Computed values

Calculations on Fm-3m Ag(111) on I4/m CsAgO(101) with r²SCAN+rVV10 with HSE06 band edges (remark: this method failed a lab check: a barrier's change between two metals on one substrate) yield a Φ$_{Bn}$ of 0.593 eV and a Φ$_{Bp}$ of 2.14 eV. With r²SCAN+rVV10 with HSE06 band edges, we obtain for P-62m Pd2Si(0001) on P-3m1 HfSe2(0001) (remark: this method failed a lab check: a barrier's change between two metals on one substrate) a Φ$_{Bn}$ of 0.18 eV and a Φ$_{Bp}$ of 0.82 eV. With r²SCAN+rVV10 with HSE06 band edges, we obtain for orthorhombic Na$_{3}$AgO$_{2}$ (001) contacted by rhombohedral LaCuO$_{3}$ (01-12) (remark: this method failed a lab check: a barrier's change between two metals on one substrate) a Φ$_{Bn}$ of 1.64 eV and a Φ$_{Bp}$ of 0.655 eV. Calculations on PdSe$_{2}$ monolayer supported on In (101) with r²SCAN+rVV10 with HSE06 band edges (remark: this method failed a lab check: a barrier's change between two contacts, against spectra) yield a Φ$_{Bn}$ of 0.554 eV and a Φ$_{Bp}$ of 1.691 eV. With r²SCAN+rVV10 with HSE06 band edges, we obtain for cubic BaF$_{2}$ (111) contacted by cubic PrHg (110) (remark: this method failed a lab check: a barrier's change between two metals on one substrate; 4f levels left out) a Φ$_{Bn}$ of 2.34 eV and a Φ$_{Bp}$ of 6.49 eV. Calculations on cubic ScN (100) contacted by trigonal Co$_{2}$AlSi$_{2}$ (11-20) with r²SCAN+rVV10 with HSE06 band edges (remark: this method failed a lab check: a barrier's change between two metals on one substrate) yield a Φ$_{Bn}$ of -0.16 eV and a Φ$_{Bp}$ of 1.08 eV. With r²SCAN with HSE06 band edges, we obtain for the InAs (001)–Zr$_{5}$Si$_{3}$ interface (remark: this method failed a lab check: a barrier's change between two contacts on one III–V crystal; this method failed a lab check: a barrier's change between two nitrides or other such compounds on Si or Ge) a Φ$_{Bn}$ of -0.244 eV and a Φ$_{Bp}$ of 0.493 eV. Calculations on Cr(110) on LiCl(001) (rock salt structure) with r²SCAN+rVV10 with HSE06 band edges yield a Φ$_{Bn}$ of 2.91 eV. Calculations on the SiGe (001)–Cr$_{3}$Si interface with r²SCAN with HSE06 band edges yield a Φ$_{Bn}$ of 0.710 eV and a Φ$_{Bp}$ of 0.324 eV. Calculations on cubic ZnS (110) contacted by orthorhombic WP$_{2}$ (021) with r²SCAN+rVV10 with HSE06 band edges (remark: this method failed a lab check: a barrier's change between two metals on one substrate) yield a Φ$_{Bn}$ of 1.57 eV and a Φ$_{Bp}$ of 1.83 eV. Calculations on tetragonal CuGaS$_{2}$ (110) contacted by cubic TiIr$_{3}$ (110) with r²SCAN+rVV10 with HSE06 band edges (remark: this method failed a lab check: a barrier's change between two metals on one substrate) yield a Φ$_{Bn}$ of 0.95 eV and a Φ$_{Bp}$ of 1.23 eV. With r²SCAN+rVV10 with HSE06 band edges, we obtain for orthorhombic GeSe (001) contacted by cubic TbMg (100), lattice match 4 (remark: this method failed a lab check: a barrier's change between two metals on one substrate; 4f levels left out) a Φ$_{Bn}$ of 0.773 eV and a Φ$_{Bp}$ of 0.559 eV.